First-principles data

4H-SiC, doped with 10^19.65 cm⁻³ Al, grown at 2000 °C with anion share 0.5 and 10^−1 bar of hydrogen, annealed at 1200 °C was studied in VASP (PBEsol with hybrid band edges) (remark: hydrogen from H2 or its compound with the anion, whichever gives it the lower chemical potential), where its decimal logarithm of the hole number density per cubic centimetre equals 17.09, its common logarithm of the compensating charge per cubic centimetre equals 17.28 and its dopant supersaturation equals -0.271 eV.
GaAs:Be (N_Be = 10^18.6 cm⁻³, T_growth = 900 °C, anion share = 0.5) was studied in our DFT code (r²SCAN), where its decimal logarithm of the hole number density per cubic centimetre equals 18.60, its common logarithm of the compensating charge per cubic centimetre equals 12.83, its log10 dopant solubility [cm^-3] equals 20.69 and its dopant supersaturation equals -1.07 eV.
Within VASP (PBEsol), ZnTe:Li (N_Li = 10^16.9 cm⁻³, T_growth = 520 °C, anion share = 1) is found to have a decimal logarithm of the hole number density per cubic centimetre of 18.13, an acceptor level above the valence band maximum of 0.0447 eV and a dopant supersaturation of -0.749 eV.
Within VASP (PBEsol with hybrid band edges), GaSe, doped with 10^18 cm⁻³ Cd and 10^20.5 cm⁻³ Te, grown at 575 °C with anion share 1 is found to have a decimal logarithm of the hole number density per cubic centimetre of 16.31, an acceptor level above the valence band maximum of 0.177 eV, a common logarithm of the compensating charge per cubic centimetre of 17.52 and a dopant supersaturation of 0.459 eV.
3C-SiC grown at T = 1600 °C with anion share 1 and doped with Al to a concentration of 10^17 cm^-3 was studied in VASP (PBEsol with hybrid band edges), where its decimal logarithm of the hole number density per cubic centimetre equals 16.98, its common logarithm of the compensating charge per cubic centimetre equals 14.08, its log10 dopant solubility [cm^-3] equals 19.39 and its dopant supersaturation equals -1.17 eV.
Within VASP (PBEsol with hybrid band edges), CuI, doped with 10^19.25 cm⁻³ Na, grown at 250 °C with anion share 0.74 is found to have a decimal logarithm of the hole number density per cubic centimetre of 18.81, an acceptor level above the valence band maximum of 0.150 eV, a log10 dopant solubility [cm^-3] of 16.31 and a dopant supersaturation of 0.305 eV.
AlSb with 33% GaSb, doped with 10^19.9 cm⁻³ Mg, grown at 700 °C with anion share 0.6 was studied in our DFT code (r²SCAN), where its decimal logarithm of the hole number density per cubic centimetre equals 19.90, its acceptor level above the valence band maximum equals 0.0238 eV, its common logarithm of the compensating charge per cubic centimetre equals 16.46 and its dopant supersaturation equals 0.0568 eV.
GaSb:Zn (N_Zn = 10^19.3 cm⁻³, T_growth = 600 °C, anion share = 0.5) was studied in our DFT code (r²SCAN), where its decimal logarithm of the hole number density per cubic centimetre equals 19.31, its acceptor level above the valence band maximum equals 0.0106 eV and its dopant supersaturation equals -0.695 eV.
a solid solution of 37 mol% GaAs in GaP, Be-doped at a level of 10^19.15 cm⁻³, after growth at 950 °C with anion share 0.4 was studied in HSE (33% exact exchange) defect energies in mass action, where its decimal logarithm of the hole number density per cubic centimetre equals 19.15.
Within VASP (PBEsol with hybrid band edges), Si, doped with 10^18 cm⁻³ B, grown at 1100 °C is found to have a decimal logarithm of the hole number density per cubic centimetre of 17.95, a common logarithm of the compensating charge per cubic centimetre of 12.23, a log10 dopant solubility [cm^-3] of 19.78 and a dopant supersaturation of -0.666 eV.
a crystal of germanium grown at 420 °C with gallium impurities at a density of 10^20.29 cm⁻³ was studied in VASP (PBEsol with hybrid band edges), where its decimal logarithm of the hole number density per cubic centimetre equals 20.29 and its common logarithm of the compensating charge per cubic centimetre equals 12.34.
CdTe doped to 10^19.8 atoms/cm³ with phosphorus and to 10^17.5 atoms/cm³ with sulfur (grown at 1000 °C, anion share 0.2) was studied in VASP (PBEsol), where its decimal logarithm of the hole number density per cubic centimetre equals 19.80, its acceptor level above the valence band maximum equals 0.0498 eV, its common logarithm of the compensating charge per cubic centimetre equals 17.77 and its dopant supersaturation equals 0.0285 eV.
Within VASP (PBEsol with hybrid band edges), a crystal of silicon grown at 1000 °C with aluminum impurities at a density of 10^18 cm⁻³ is found to have a decimal logarithm of the hole number density per cubic centimetre of 17.93, an acceptor level above the valence band maximum of 0.0327 eV and a dopant supersaturation of -0.377 eV.
Within VASP (PBEsol with hybrid band edges), WS2:Nb (N_Nb = 10^19.2 cm⁻³, T_growth = 700 °C, anion share = 0.7) is found to have a decimal logarithm of the hole number density per cubic centimetre of 17.96 and a dopant supersaturation of -0.437 eV.
Within our DFT code (r²SCAN), SnO, doped with 10^17 cm⁻³ Na, grown at 280 °C with anion share 1 and 10^0 bar of hydrogen (remark: hydrogen from H2 or its compound with the anion, whichever gives it the lower chemical potential) is found to have a decimal logarithm of the hole number density per cubic centimetre of 19.35, an acceptor level above the valence band maximum of 0.0606 eV, a log10 dopant solubility [cm^-3] of 19.03 and a dopant supersaturation of -0.244 eV.
Within VASP (PBEsol with hybrid band edges), 4H-SiC:Ga ([Ga] = 10^18.05 cm⁻³, growth temperature 1400 °C, anion share 1) is found to have a decimal logarithm of the hole number density per cubic centimetre of 15.07, a common logarithm of the compensating charge per cubic centimetre of 13.86, a log10 dopant solubility [cm^-3] of 17.80 and a dopant supersaturation of 0.155 eV.